Compound, Symmetry, Method, Result
Li2CuGe, #216, r²SCAN, ΔEf -0.33 eV atom⁻¹
HfNbSi, #156, LDA, DOS within ~0.2 eV of EF 0.593 states/eV per atom; average electron speed at the Fermi level 4.677 10⁵ m/s